Crystal & Symmetry & Method & Remark & Result \\
\hline
Ga4AlP4As & I-4m2 & HISS+SOC & - & volume of the unit cell (20 atoms) 410.6 Å³ \\
IrAuB & Fddd & DFT (r2SCAN) & - & volume of the unit cell (48 atoms) 637.0 Å³; volume per atom 13.27 Å³ \\
Rh4NiMn5 & No. 156 & DFT (r2SCAN) & - & volume of the unit cell 142.2 Å³; number of atoms in the cell 10 \\
Ag3Ge & No. 139 & DFT (r2SCAN) & - & volume of the unit cell 139.4 Å³; number of formula units Z 2 \\
Nd3Si2C2 & No. 65 & DFT (r2SCAN) & - & volume of the unit cell 294.8 Å³; number of atoms in the cell 14 \\
LiTlSe & No. 129 & r²SCAN+rVV10 & - & volume of the unit cell 141.6 Å³; number of atoms in the cell 6 \\
RuPd2NiGe2 & P-4m2 & DFT (r2SCAN) & - & volume of the unit cell (6 atoms) 86.39 Å³; volume per atom 14.40 Å³ \\
Mg2Cd3Hg3O8 & Pm & SevenNet-l3i5 (machine-learned potential) & - & volume of the unit cell 261.1 Å³; number of atoms in the cell 16; volume per atom 16.32 Å³ \\
Fe4O(BO3)3 & No. 1 & r²SCAN+U & - & volume of the unit cell (Z = 1) 197.9 Å³; volume per atom 11.64 Å³ \\
ScHfBi & No. 139 & DFT (PBEsol) & - & volume of the unit cell (Z = 4) 278.0 Å³ \\
UNiGa5 & No. 123 & DFT (PBEsol) & not the ground state & volume of the unit cell 116.8 Å³; number of atoms in the cell 7 \\
PH4Cl & No. 186 & r²SCAN+D4 & - & volume of the unit cell (Z = 2) 179.9 Å³ \\
Sn2MoO4 & No. 14 & r²SCAN+rVV10 & - & volume of the unit cell (28 atoms) 441.3 Å³ \\
Sr2TaTiO6 & No. 225 & SevenNet-0 (machine-learned potential) & - & volume of the unit cell 516.9 Å³; number of formula units Z 4; volume per atom 12.92 Å³ \\
Mn5O8 & No. 186 & r²SCAN+U & - & volume of the unit cell 279.8 Å³; number of formula units Z 2 \\
Y2ScAlN4 & No. 160 & MACE-MPA-0 (machine-learned potential) & - & volume of the unit cell (hexagonal axes) 297.1 Å³; number of formula units Z 3 \\
CrAlF6 & R-3 & DFT (PBEsol) & - & volume of the unit cell (hexagonal axes, 24 atoms) 271.7 Å³ \\
Ti2Sn & No. 194 & DFT (r2SCAN) & - & volume of the unit cell 109.2 Å³; number of atoms in the cell 6 \\
Y6PO12 & R-3 & DFT (LDA) & - & volume of the unit cell (hexagonal axes, Z = 3) 697.6 Å³ \\
HfAuPtZn & No. 216 & MACE-MPA-0 (machine-learned potential) & - & volume of the unit cell 275.8 Å³; number of atoms in the cell 16 \\
In7P5Sb2 & No. 160 & PET-MAD-S 1.6 (machine-learned potential) & - & volume of the unit cell (hexagonal axes) 1181 Å³; number of formula units Z 3 \\
LiCo2O4 & No. 74 & DFT (r2SCAN) & - & volume of the unit cell (28 atoms) 254.3 Å³; volume per atom 9.082 Å³ \\
Sc2TaB6 & No. 191 & DFT (r2SCAN) & - & volume of the unit cell 85.95 Å³; number of formula units Z 1 \\
La2Hf2O7 pyrochlore & - & r²SCAN0 & - & volume of the unit cell (Z = 8) 1238 Å³ \\
LiCeNF2 & No. 63 & r²SCAN+rVV10 & - & volume of the unit cell (Z = 4) 246.4 Å³ \\
Sn4GaS8 & No. 216 & PET-OMat-S (machine-learned potential) & - & volume of the unit cell (52 atoms) 1281 Å³ \\
K2Te & No. 129 & DFT (PBEsol) & - & volume of the unit cell 243.6 Å³; number of atoms in the cell 6 \\
ZrHfN2 & No. 123 & DFT (r2SCAN) & - & volume of the unit cell 47.08 Å³; number of atoms in the cell 4 \\
BiCuSeO & P4/nmm & DFT (PBE) & - & volume of the unit cell 142.4 Å³; number of atoms in the cell 8 \\
2H-GaCuO2 & - & DFT (PBEsol) & - & volume of the unit cell (8 atoms) 87.17 Å³; volume per atom 10.90 Å³ \\
Ca8PdPt2 & No. 8 & DFT (r2SCAN) & - & volume of the unit cell 664.2 Å³; number of formula units Z 2; volume per atom 30.19 Å³ \\
Mo3W2Ru & No. 123 & DFT (r2SCAN) & - & volume of the unit cell 92.84 Å³; number of formula units Z 1; volume per atom 15.47 Å³ \\